Calculated properties

Q: What does r²SCAN give for the Ti-Mo-Mn compound Ti₅MoMn₄ (No. 123)?
A: The DOS at EF is 1.19 per eV per atom.

Q: What does r2SCAN+rVV10 give for Sr₂BaNa₃As₂P (No. 38)?
A: The average electron effective mass is 0.43 m₀.

Task: estimate the r2SCAN shifted to the HSE06 gap result for thallium cobalt manganese sulfide (TlCoMnS₃) (No. 11).
Answer: static refractive index n(0) 3.07, ε_inf 9.43, refractive index n (λ = 589 nm) 3.00, Δn (long-wavelength limit) 0.476, birefringence (λ = 589 nm) 1.675 and E_onset (direct absorption, α = 1/μm) 1.36 eV

Q: What does r2SCAN+rVV10 with HSE06 band edges give for Bi₂Se₃(0001) with a ZnSe(110) overlayer, coincidence cell 2?
A: The valence-band offset (ZnSe minus Bi₂Se₃) is -0.307 eV and the conduction-band offset (ZnSe minus Bi₂Se₃) is 1.81 eV.

Q: What does PBEsol give for ruthenium silicide (Ru₂Si) (No. 189)?
A: The mean density of states in a window of roughly ±0.2 eV centred on EF is 1.266 states/eV per atom.

Q: What does r²SCAN give for lanthanum zirconium oxide (La₂Zr₂O₇) (No. 12) (for T = 600 K)?
A: The frequency at 50% cumulative lattice thermal conductivity for 100 nm grains is 54 cm^-1 and the frequency at 90% cumulative lattice thermal conductivity for 100 nm grains is 299 cm^-1.

Q: What does r²SCAN give for the Co-Rh-Ir compound Co₂RhIr₉ (No. 123)?
A: The ΔHf is 0.03 eV atom⁻¹.

Q: What does r2SCANh give for Ca₈Ge₁₅OsO₄₀ (No. 6) (remark: the magnetic order is undecided)?
A: The maximum atomic magnetic moment μ_max is 0.94 μ_B and the saturation magnetisation μ_0M_s is 0.03 T.

Task: estimate the r2SCAN+rVV10 result for SbSeI (No. 62) (for T = 600 K).
Answer: wavenumber below which vibrational modes carry 50% of the heat current 33 cm^-1 and wavenumber below which vibrational modes carry 90% of the heat current 95 cm^-1

Q: What does HSE06 give for the (001) surface plane of lanthanum ruthenium telluride (La₅RuTe₄) (No. 87) (slab thickness = 9.6 Å)?
A: The theoretical energy band gap is 0.00 eV.

Task: estimate the r²SCAN result for NiRhPd2 (Cm).
Answer: 44 component of the elastic stiffness tensor in Voigt notation 104 GPa, 55 component of the elastic stiffness tensor in Voigt notation 77.5 GPa, 66 component of the elastic stiffness tensor in Voigt notation 73.1 GPa, 15 component of the elastic stiffness tensor in Voigt notation 27.6 GPa, 25 component of the elastic stiffness tensor in Voigt notation 15.3 GPa and 35 component of the elastic stiffness tensor in Voigt notation -24.8 GPa

Q: What does r2SCAN+SOC give for lithium silver germanide (Li₃Ag₂Ge₃) (No. 224) (remark: The undoped crystal's own electrons and holes change the coefficient by 10 μV/K or more up to 10²¹ per cm³ at 300 K, up to 10²¹ at 600 K and up to 10²¹ at 900 K, and the second set's often at heavier doping and lower temperature too. Those values, of which some even have their sign reversed, hang on the overlap, and on giving electrons and holes the same relaxation time. r2SCAN can close a real gap. HSE06 gives these bands no gap)?
A: The Seebeck coefficient S (undoped, DOS scattering, 300 K) is -6 μV K⁻¹, the Seebeck coefficient S (undoped, DOS scattering, 600 K) is 4 μV K⁻¹ and the Seebeck coefficient S (undoped, DOS scattering, 900 K) is 10 μV K⁻¹.

Q: What does PET-OMat-S (machine-learned potential) give for the Mo-Au-Al compound MoAu₆Al (No. 123) (remark: not the ground state)?
A: The lowest ω_opt(Γ) (< 0 if imaginary) is 34.14 cm^-1.

Task: estimate the HSE06 result for a random solid solution of (Zn₀.₁Mg₀.₉)₂PN₃ (No. 36).
Answer: theoretical energy band gap 4.92 eV

Q: What does r²SCAN give for ilmenite-type TaLiO₃?
A: The valence-band hole effective mass within the ab plane is 1.9 m₀ and the c-axis hole effective mass is 4.5 m₀.

Q: What does HSE06+SOC give for 3R-MoS2 (R3m)?
A: The undoped electrical conductivity over relaxation time at 900 K is 0.0019 ×10¹⁸ per Ω m s.

Q: What does r2SCAN with HSE06 band edges give for a silicon vacancy defect in chalcopyrite CdSiAs₂ (remark: further charges may be stable)?
A: The charge-state transition level (2+/0) referenced to the VBM is 0.28 eV, the charge-state transition level (2+/0) under the CBM is 1.14 eV, the charge-state transition level (0/3-) referenced to the VBM is 1.07 eV, the charge-state transition level (0/3-) under the CBM is 0.36 eV, the charge-state transition level (3-/4-) referenced to the VBM is 1.33 eV and the charge-state transition level (3-/4-) under the CBM is 0.10 eV.

Q: What does PBEsol give for NbSrBaSiO₆ (No. 216) (remark: the magnetic order is undecided)?
A: The maximum atomic magnetic moment μ_max is 0.45 μ_B, the saturation magnetisation μ_0M_s is 0.10 T, the spin polarization ratio at the Fermi energy (absolute value) is 82 % and the FM stabilisation energy against the most favourable competing order is 3 meV per magnetic atom.

Q: What does r²SCAN give for CaBa₄B₃N₆ (No. 229)?
A: The CIELAB lightness is 36, the CIELAB a* (+ red, − green) is 3, the b* is -8 and the C* value in CIELAB color space is 8.

Q: What does r2SCAN+SOC give for chlorine substituting for selenium in SnHf₄C₂Se (No. 187) (site fraction 1/4) (remark: doubtful: it includes the strain energy of another functional's geometry)?
A: The ΔE_sub is 0.67 eV.

Task: estimate the r2SCAN+rVV10 result for tin rhenium sulfide (SnReS₄) (No. 156).
Answer: volume per atom 20.4 Å^3/atom

Q: What does r2SCAN+rVV10 give for Re₂S₂SeTe (No. 6)?
A: The volume per atom is 20.5 Å^3/atom.

Q: What does r2SCAN+rVV10 give for the PtGe₂(110)/Na₂Te(110) interface?
A: The shortest film–substrate distance is 2.73 angstrom and the interface dipole is 0.822 eV.

Q: What does r2SCAN+rVV10 give for C₁₇H₁₂F₁₂N₁₂ (No. 82)?
A: The valence-band hole effective mass within the ab plane is 31 m₀ and the c-axis hole effective mass is 34 m₀.